DFT results

α-SeO2, holes in the valence band | r2SCAN + spin-orbit coupling | thermopower at 600 K for a doping level of 1e+18 cm⁻³: 718 μV/K | thermopower at 600 K for a doping level of 1e+19 cm⁻³: 520 μV/K | thermopower at 600 K for a doping level of 1e+20 cm⁻³: 324 μV/K | thermopower at 600 K for a doping level of 1e+21 cm⁻³: 144 μV/K
SrPbGeS4 (space group P21/m) | r2SCAN+rVV10 | electron effective mass mn* (density of states): 0.96 m_0 | electron effective density of states (Nc) at room temperature: 2.4e+19 per cm³ | splitting between the lowest and second-lowest conduction bands: 0.01 eV | hole mass: 1.2 m_0 | hole density-of-states effective mass: 1.3 m_0 | effective density of states for holes at room temperature: 3.7e+19 per cm³
Tl2TiI5Br (space group I4mm, no. 107) | r2SCAN+rVV10 | volume: 36 A^3/atom
lanthanum cobalt carbide LaCoC2 (space group Amm2, no. 38) | r2SCAN meta-GGA | absorption cross section per unit volume of a small sphere in water from 400 to 700 nm: 14 μm²/μm³ | absorption cross section per unit volume of a small sphere in water from 700 to 1350 nm: 5.4 μm²/μm³
barium strontium vanadium oxide Ba2SrV2O8 (space group R-3m, no. 166) | r2SCAN meta-GGA | bulk modulus K: 82 GPa
Cr2.5V2.5Si3 (space group I4/mcm, no. 140), substitutionally disordered alloy | r2SCAN meta-GGA | ΔEf: -0.4 eV per atom
C14H12FeN2O6 (space group C2/c, no. 15) | r2SCAN+rVV10 | ⟨V_Bader⟩(N): 13.1 Å3 | ⟨V_Bader⟩(H): 5.7 Å3 | ⟨V_Bader⟩(Fe): 9.4 Å3 | ⟨V_Bader⟩(C): 9.0 Å3 | ⟨V_Bader⟩(O): 14.3 Å3
amorphous Si42Al40Zr18 oxide | r2SCAN+rVV10 (remark: a learned potential made the glass) | Cahill–Pohl κ_min at room temperature: 1.1 W/(m K) | high-temperature limit of the Cahill-Pohl minimum thermal conductivity: 1.3 W/(m K) | longitudinal sound velocity: 6.25 km/s | transverse elastic wave velocity: 3.49 km/s
Co-Cu compound CoCu (space group R-3m, no. 166) | r2SCAN + spin-orbit coupling | cobalt orbital moment m_orb for S ∥ c: 0.077 μ_B | m_orb(Co) for M ∥ a: 0.075 μ_B
Ni-Au-Sn compound Ni2AuSn2 (space group P3m1, no. 156) | mBEEF | volume: 17 A^3/atom
Ca-Mg-Zn compound Ca2Mg3Zn4 (space group C2/m, no. 12) | r2SCAN meta-GGA | electronic density of states at the Fermi level N(EF): 0.49 per eV per atom
wulfenite (PbMoO4) (space group I41/a, no. 88), electrons as charge carriers | r2SCAN + spin-orbit coupling | thermopower at 900 K for a doping level of 1e+18 cm⁻³: -752 μV/K | thermopower at 900 K for a doping level of 1e+19 cm⁻³: -553 μV/K | thermopower at 900 K for a doping level of 1e+20 cm⁻³: -355 μV/K | thermopower at 900 K for a doping level of 1e+21 cm⁻³: -156 μV/K